Computed values

crystal & symmetry & case & method & remark & E_b (lowest direct exciton) [eV] & photon energy of the first optically allowed exciton resonance [eV] & index of refraction at 589 nm (excitons included) \\
\hline
KBe2F5 & #5 & uniaxial strain ∥ [001]: +1%, transverse dimensions constant & HSE06+BSE & - & 2.114 & 7.342 & 1.375 \\
LuScB2O6 & #148 & +1% [0001] uniaxial strain & HSE06+BSE & doubtful & 1.000 & 5.568 & 1.913 \\